{"formula": "YRuSi", "sg": "Pnma, #62", "xc": "DFT (r2SCAN)", "11 component of the elastic stiffness tensor in Voigt notation [GPa]": 234, "12 component of the elastic stiffness tensor in Voigt notation [GPa]": 94.3, "13 component of the elastic stiffness tensor in Voigt notation [GPa]": 89.9, "22 component of the elastic stiffness tensor in Voigt notation [GPa]": 206, "23 component of the elastic stiffness tensor in Voigt notation [GPa]": 134, "33 component of the elastic stiffness tensor in Voigt notation [GPa]": 174}
{"formula": "PrGeSi", "sg": "Imma, #74", "xc": "DFT (r2SCAN)", "11 component of the elastic stiffness tensor in Voigt notation [GPa]": 107, "12 component of the elastic stiffness tensor in Voigt notation [GPa]": 61.0, "13 component of the elastic stiffness tensor in Voigt notation [GPa]": 54.5, "22 component of the elastic stiffness tensor in Voigt notation [GPa]": 99.0, "23 component of the elastic stiffness tensor in Voigt notation [GPa]": 73.2, "33 component of the elastic stiffness tensor in Voigt notation [GPa]": 98.5}
{"formula": "Na₅LuMo₄O₁₆", "sg": "I4₁/a, #88", "xc": "DFT (r2SCAN)", "16 component of the elastic stiffness tensor in Voigt notation [GPa]": -7.6}
{"formula": "TiNb₂Sb", "sg": "P4₂/mmc, #131", "xc": "DFT (r2SCAN)", "11 component of the elastic stiffness tensor in Voigt notation [GPa]": 270, "12 component of the elastic stiffness tensor in Voigt notation [GPa]": 111, "13 component of the elastic stiffness tensor in Voigt notation [GPa]": 104, "33 component of the elastic stiffness tensor in Voigt notation [GPa]": 274, "44 component of the elastic stiffness tensor in Voigt notation [GPa]": 51.4, "66 component of the elastic stiffness tensor in Voigt notation [GPa]": 9.8}
{"formula": "Ca₂InSi", "sg": "P2₁/m, #11", "xc": "DFT (r2SCAN)", "11 component of the elastic stiffness tensor in Voigt notation [GPa]": 83.3, "12 component of the elastic stiffness tensor in Voigt notation [GPa]": 23.8, "13 component of the elastic stiffness tensor in Voigt notation [GPa]": 25.1, "22 component of the elastic stiffness tensor in Voigt notation [GPa]": 101, "23 component of the elastic stiffness tensor in Voigt notation [GPa]": 24.3, "33 component of the elastic stiffness tensor in Voigt notation [GPa]": 70.7}
{"formula": "BaBS₃", "sg": "P1, #1", "xc": "r2SCAN+rVV10", "24 component of the elastic stiffness tensor in Voigt notation [GPa]": 1.2, "25 component of the elastic stiffness tensor in Voigt notation [GPa]": 0.7, "26 component of the elastic stiffness tensor in Voigt notation [GPa]": -8.1, "34 component of the elastic stiffness tensor in Voigt notation [GPa]": -0.4, "35 component of the elastic stiffness tensor in Voigt notation [GPa]": -5.5, "36 component of the elastic stiffness tensor in Voigt notation [GPa]": -1.0}
{"formula": "FeIr₇", "sg": "Fm-3m, #225", "xc": "DFT (r2SCAN)", "11 component of the elastic stiffness tensor in Voigt notation [GPa]": 560, "12 component of the elastic stiffness tensor in Voigt notation [GPa]": 238, "44 component of the elastic stiffness tensor in Voigt notation [GPa]": 252}
{"formula": "Y4Au2In5", "sg": "P2/m", "xc": "DFT (r2SCAN)", "44 component of the elastic stiffness tensor in Voigt notation [GPa]": 48.2, "55 component of the elastic stiffness tensor in Voigt notation [GPa]": 33.2, "66 component of the elastic stiffness tensor in Voigt notation [GPa]": 48.9, "15 component of the elastic stiffness tensor in Voigt notation [GPa]": -7.1, "25 component of the elastic stiffness tensor in Voigt notation [GPa]": 1.5, "35 component of the elastic stiffness tensor in Voigt notation [GPa]": 4.1}
{"formula": "BaAuO₂", "sg": "C2/m, #12", "xc": "DFT (r2SCAN)", "46 component of the elastic stiffness tensor in Voigt notation [GPa]": 9.8}
{"formula": "La3IrPt", "sg": "C2/m", "xc": "DFT (r2SCAN)", "44 component of the elastic stiffness tensor in Voigt notation [GPa]": 19.9, "55 component of the elastic stiffness tensor in Voigt notation [GPa]": 17.2, "66 component of the elastic stiffness tensor in Voigt notation [GPa]": 19.2, "15 component of the elastic stiffness tensor in Voigt notation [GPa]": 1.0, "25 component of the elastic stiffness tensor in Voigt notation [GPa]": 1.5, "35 component of the elastic stiffness tensor in Voigt notation [GPa]": -6.4}
{"formula": "Zr₃Rh₂Au₃", "sg": "P-62m, #189", "xc": "DFT (r2SCAN)", "11 component of the elastic stiffness tensor in Voigt notation [GPa]": 251, "12 component of the elastic stiffness tensor in Voigt notation [GPa]": 122, "13 component of the elastic stiffness tensor in Voigt notation [GPa]": 116, "33 component of the elastic stiffness tensor in Voigt notation [GPa]": 203, "44 component of the elastic stiffness tensor in Voigt notation [GPa]": 62.2}
{"formula": "BaMg₂Ga₂N₄", "sg": "Cm, #8", "xc": "DFT (r2SCAN)", "44 component of the elastic stiffness tensor in Voigt notation [GPa]": 85.2, "55 component of the elastic stiffness tensor in Voigt notation [GPa]": 92.7, "66 component of the elastic stiffness tensor in Voigt notation [GPa]": 88.1, "15 component of the elastic stiffness tensor in Voigt notation [GPa]": 7.6, "25 component of the elastic stiffness tensor in Voigt notation [GPa]": 1.5, "35 component of the elastic stiffness tensor in Voigt notation [GPa]": -10.2}
{"formula": "Ca4RhIn", "sg": "C2/c", "xc": "DFT (r2SCAN)", "remark": "elastically unstable", "46 component of the elastic stiffness tensor in Voigt notation [GPa]": 4.1}
{"formula": "MgPd₄", "sg": "I4/m, #87", "xc": "DFT (r2SCAN)", "16 component of the elastic stiffness tensor in Voigt notation [GPa]": -26.3}
{"formula": "Ag₂CdSnS₄", "sg": "Pmn2₁, #31", "xc": "r2SCAN+rVV10", "44 component of the elastic stiffness tensor in Voigt notation [GPa]": 10.8, "55 component of the elastic stiffness tensor in Voigt notation [GPa]": 10.8, "66 component of the elastic stiffness tensor in Voigt notation [GPa]": 10.0}
{"formula": "Ca2BiScO6", "sg": "P21/c", "xc": "DFT (r2SCAN)", "11 component of the elastic stiffness tensor in Voigt notation [GPa]": 237, "12 component of the elastic stiffness tensor in Voigt notation [GPa]": 107, "13 component of the elastic stiffness tensor in Voigt notation [GPa]": 84.2, "22 component of the elastic stiffness tensor in Voigt notation [GPa]": 276, "23 component of the elastic stiffness tensor in Voigt notation [GPa]": 84.5, "33 component of the elastic stiffness tensor in Voigt notation [GPa]": 252}
{"formula": "C₂₄H₂₈Nd₂O₂₆", "sg": "P-1, #2", "xc": "r2SCAN+rVV10", "11 component of the elastic stiffness tensor in Voigt notation [GPa]": 63.1, "12 component of the elastic stiffness tensor in Voigt notation [GPa]": 21.7, "13 component of the elastic stiffness tensor in Voigt notation [GPa]": 39.4, "22 component of the elastic stiffness tensor in Voigt notation [GPa]": 33.3, "23 component of the elastic stiffness tensor in Voigt notation [GPa]": 22.5, "33 component of the elastic stiffness tensor in Voigt notation [GPa]": 112}
{"formula": "La₄IrPt₂", "sg": "C2/m, #12", "xc": "DFT (r2SCAN)", "12 component of the elastic stiffness tensor in Voigt notation [GPa]": 42.0, "13 component of the elastic stiffness tensor in Voigt notation [GPa]": 20.5, "22 component of the elastic stiffness tensor in Voigt notation [GPa]": 94.4, "23 component of the elastic stiffness tensor in Voigt notation [GPa]": 43.7, "33 component of the elastic stiffness tensor in Voigt notation [GPa]": 75.2}
{"formula": "Hf₄MnCu", "sg": "P4/mmm, #123", "xc": "DFT (r2SCAN)", "11 component of the elastic stiffness tensor in Voigt notation [GPa]": 199, "12 component of the elastic stiffness tensor in Voigt notation [GPa]": 49.7, "13 component of the elastic stiffness tensor in Voigt notation [GPa]": 83.9, "33 component of the elastic stiffness tensor in Voigt notation [GPa]": 144, "44 component of the elastic stiffness tensor in Voigt notation [GPa]": 72.4, "66 component of the elastic stiffness tensor in Voigt notation [GPa]": 51.7}
{"formula": "GdScO₃ (gadolinium scandate)", "sg": "Pnma, #62", "xc": "DFT (r2SCAN)", "11 component of the elastic stiffness tensor in Voigt notation [GPa]": 326, "12 component of the elastic stiffness tensor in Voigt notation [GPa]": 122, "13 component of the elastic stiffness tensor in Voigt notation [GPa]": 130, "22 component of the elastic stiffness tensor in Voigt notation [GPa]": 249, "23 component of the elastic stiffness tensor in Voigt notation [GPa]": 115, "33 component of the elastic stiffness tensor in Voigt notation [GPa]": 298}
{"formula": "CaZn₃Ge₂", "sg": "C2/m, #12", "xc": "DFT (r2SCAN)", "44 component of the elastic stiffness tensor in Voigt notation [GPa]": 18.0, "55 component of the elastic stiffness tensor in Voigt notation [GPa]": 22.7, "66 component of the elastic stiffness tensor in Voigt notation [GPa]": 9.2, "15 component of the elastic stiffness tensor in Voigt notation [GPa]": -5.0, "25 component of the elastic stiffness tensor in Voigt notation [GPa]": -8.2, "35 component of the elastic stiffness tensor in Voigt notation [GPa]": 1.6}
{"formula": "AgSbSiO₅", "sg": "Pnna, #52", "xc": "DFT (r2SCAN)", "11 component of the elastic stiffness tensor in Voigt notation [GPa]": 190, "12 component of the elastic stiffness tensor in Voigt notation [GPa]": 56.1, "13 component of the elastic stiffness tensor in Voigt notation [GPa]": 46.9, "22 component of the elastic stiffness tensor in Voigt notation [GPa]": 218, "23 component of the elastic stiffness tensor in Voigt notation [GPa]": 45.3, "33 component of the elastic stiffness tensor in Voigt notation [GPa]": 178}
{"formula": "BaPd₂GaAl", "sg": "P4/nmm, #129", "xc": "DFT (r2SCAN)", "11 component of the elastic stiffness tensor in Voigt notation [GPa]": 93.0, "12 component of the elastic stiffness tensor in Voigt notation [GPa]": 52.5, "13 component of the elastic stiffness tensor in Voigt notation [GPa]": 55.4, "33 component of the elastic stiffness tensor in Voigt notation [GPa]": 52.0, "44 component of the elastic stiffness tensor in Voigt notation [GPa]": 33.4, "66 component of the elastic stiffness tensor in Voigt notation [GPa]": 5.2}
{"formula": "CaAg₂TiF₈", "sg": "P2/m, #10", "xc": "DFT (r2SCAN)", "44 component of the elastic stiffness tensor in Voigt notation [GPa]": 11.0, "55 component of the elastic stiffness tensor in Voigt notation [GPa]": 17.3, "66 component of the elastic stiffness tensor in Voigt notation [GPa]": 14.9, "15 component of the elastic stiffness tensor in Voigt notation [GPa]": -7.1, "25 component of the elastic stiffness tensor in Voigt notation [GPa]": -0.8, "35 component of the elastic stiffness tensor in Voigt notation [GPa]": -3.6}